AgBrInP (I212121); r²SCAN; conventional cell volume (16 atoms): 458.8 Å³
Ca8Ga2In (Immm); r²SCAN; conventional cell volume: 679.8 Å³; number of atoms in the cell: 22
AsAuKRb (P21/m); r2SCAN+rVV10; conventional cell volume (Z = 2): 241.7 Å³
GdAu2 (P6222); r²SCAN; conventional cell volume: 196.4 Å³; number of atoms in the cell: 9; volume per atom: 21.82 Å³
Ge3Ti2Zn (Amm2); r²SCAN; conventional cell volume (12 atoms): 188.2 Å³
CrMn2MoRh12 (I4/mmm); GGA-PBEsol; conventional cell volume (32 atoms): 426.5 Å³
Pd (R-3m); GGA-PBEsol; conventional cell volume (hexagonal axes, 9 atoms): 131.3 Å³; volume per atom: 14.59 Å³
C2N4Si (Pn-3m); WC; conventional cell volume: 305.8 Å³; number of atoms in the cell: 14
GePtY2 (Amm2); r²SCAN; conventional cell volume: 181.3 Å³; number of formula units Z: 2
As3In5P2 (C2); SOGGA; conventional cell volume: 535.1 Å³; number of formula units Z: 2
TiWGe2Si2 (C2); GGA-PBE; conventional cell volume: 180.2 Å³; number of formula units Z: 2
IrLi (P-6m2); SevenNet-l3i5 (machine-learned potential); conventional cell volume: 27.25 Å³; number of atoms in the cell: 2; volume per atom: 13.62 Å³
Ag8Ga7InS8Se8 (P1); r2SCANh; conventional cell volume: 749.4 Å³; number of atoms in the cell: 32
Na4OBr2 (I4/mmm); r²SCAN; conventional cell volume: 297.7 Å³; number of atoms in the cell: 14; volume per atom: 21.26 Å³
PtSSn (P213); GGA-PBE; conventional cell volume (Z = 4): 238.6 Å³
In2Te (Cmcm); MACE-MPA-0 (machine-learned potential); conventional cell volume: 383.9 Å³; number of atoms in the cell: 12
TiP2 (Pnma); r²SCAN; conventional cell volume (12 atoms): 170.5 Å³
CsCl-type RhTi; MACE-MPA-0 (machine-learned potential); conventional cell volume (Z = 1): 30.06 Å³; volume per atom: 15.03 Å³
4H-ZnS (P63mc); r²SCAN; conventional cell volume: 155.3 Å³; number of formula units Z: 4
Ra2Cu2VF12 (P-1); r2SCAN+U; conventional cell volume (Z = 1): 239.5 Å³; volume per atom: 14.09 Å³
Na2Se4SnZn (Fmm2); SOGGA; conventional cell volume: 2180 Å³; number of atoms in the cell: 96
AgS4V2 (I41/amd); r²SCAN; conventional cell volume (28 atoms): 527.2 Å³
Hf2NbO8Ti (Cmmm); MACE-MPA-0 (machine-learned potential); conventional cell volume: 292.7 Å³; number of formula units Z: 2; volume per atom: 12.19 Å³
PbSTeZn (I-4m2); GGA-PBEsol; conventional cell volume: 400.8 Å³; number of formula units Z: 4; volume per atom: 25.05 Å³
CN5Nb2Zr4 (P-3m1); r²SCAN; conventional cell volume: 140.5 Å³; number of atoms in the cell: 12
AlGaMg3Se6 (R3m); BLYP; conventional cell volume (hexagonal axes): 887.3 Å³; number of formula units Z: 3; volume per atom: 26.89 Å³
scheelite-type O4VY; GGA-PBEsol; conventional cell volume: 279.2 Å³; number of formula units Z: 4; volume per atom: 11.63 Å³
MnZn4Zr (F-43m); r²SCAN; conventional cell volume (Z = 4): 362.4 Å³; volume per atom: 15.10 Å³
ordered Ga0.5Al0.5N (P3m1); r²SCAN; conventional cell volume: 43.70 Å³; number of atoms in the cell: 4; volume per atom: 10.93 Å³
Al2AsIn3Sb4 (R3m); HSE; conventional cell volume (hexagonal axes): 940.0 Å³; number of formula units Z: 3; volume per atom: 31.33 Å³
Cl5CuMnRb2 (Cmc21); r2SCAN+U+rVV10; conventional cell volume: 941.4 Å³; number of formula units Z: 4; volume per atom: 26.15 Å³
FePdAs2Se2 (P21); PET-OMAD-S (machine-learned potential); conventional cell volume (12 atoms): 200.3 Å³